Computed values

At the r2SCAN level, Zn17Ga2 (space group R-3m, #166) shows a volume of the conventional unit cell (hexagonal axes) of 890.9 Å³ and a number of atoms in the cell of 57.
According to r2SCAN, Cd2SnSe3S (space group Cc, #9) has a volume of the conventional unit cell (Z = 4) of 805.9 Å³.
According to r2SCAN, ThRuGa2 (space group P2_1/m, #11) has a volume of the conventional unit cell (Z = 2) of 153.8 Å³.
According to r2SCAN, MgNi (space group Cmcm, #63) has a volume of the conventional unit cell (8 atoms) of 123.8 Å³ and a volume per atom of 15.47 Å³.
At the r2SCAN level, Sr2SSe (space group R3m, #160) shows a volume of the conventional unit cell (hexagonal axes) of 353.3 Å³, a number of formula units Z of 3 and a volume per atom of 29.44 Å³.
At the PBEsol level, YMoC2 (space group P6_3/mmc, #194) shows a volume of the conventional unit cell of 97.67 Å³ and a number of formula units Z of 2.
According to revPBE, SnGeO4 (space group Cmmm) has a volume of the conventional unit cell of 139.0 Å³ and a number of formula units Z of 2.
At the r2SCAN+rVV10 level, NaLiIn2Se2S2 (space group P-3m1, #164) shows a volume of the conventional unit cell of 169.4 Å³ and a number of formula units Z of 1.
According to PBE+D3(BJ), In4Se3S (space group P-6m2) has a volume of the conventional unit cell of 456.0 Å³ and a number of atoms in the cell of 16.
According to r2SCAN+rVV10, TiWVC3 (space group P3m1, #156) has a volume of the conventional unit cell (6 atoms) of 58.46 Å³.
According to LDA, cadmium metastannate (space group C2/m, #12) has a volume of the conventional unit cell (20 atoms) of 265.2 Å³.
At the r2SCAN+rVV10 level, CsSn2IBr4 (space group I4/mcm, #140) shows a volume of the conventional unit cell (32 atoms) of 1167 Å³.
According to r2SCAN, TbNiSi2 (space group Cmcm, #63) has a volume of the conventional unit cell of 258.7 Å³, a number of atoms in the cell of 16 and a volume per atom of 16.17 Å³.
At the r2SCAN level, SrZn3Ga (space group I-4m2, #119) shows a volume of the conventional unit cell of 200.7 Å³, a number of formula units Z of 2 and a volume per atom of 20.07 Å³.
At the r2SCAN+rVV10 level, InSnGeAs (space group R3m, #160) shows a volume of the conventional unit cell (hexagonal axes) of 340.0 Å³ and a number of formula units Z of 3.
According to r2SCAN, Ca2Sb2O5 (space group P21/m) has a volume of the conventional unit cell (18 atoms) of 293.0 Å³.
According to PBEsol, Ta3Cr (space group P4/mmm) has a volume of the conventional unit cell of 64.17 Å³, a number of formula units Z of 1 and a volume per atom of 16.04 Å³.
At the PBEsol level, Sr2TiNbO6 (space group P4/mmm, #123) shows a volume of the conventional unit cell of 124.1 Å³ and a number of atoms in the cell of 10.
According to r2SCAN, Sr3Ga4Ge2 (space group C2/m, #12) has a volume of the conventional unit cell (Z = 2) of 451.1 Å³.
At the PET-MAD-S 1.6 (machine-learned potential) level, CaCu4As2 (space group P4_2/mnm, #136) shows a volume of the conventional unit cell (14 atoms) of 216.6 Å³ and a volume per atom of 15.47 Å³.
According to PBEsol, SrSe2Te (space group P-42_1m, #113) has a volume of the conventional unit cell of 209.3 Å³ and a number of atoms in the cell of 8.
According to rev-vdW-DF2, 1T-cobalt ditelluride has a volume of the conventional unit cell of 67.16 Å³ and a number of atoms in the cell of 3.
According to WC, NaBaHgBi (space group F-43m) has a volume of the conventional unit cell (Z = 4) of 514.8 Å³.
At the PET-OMAD-S (machine-learned potential) level, ZnHgS2 (space group P-4m2, #115) shows a volume of the conventional unit cell of 88.17 Å³, a number of formula units Z of 1 and a volume per atom of 22.04 Å³.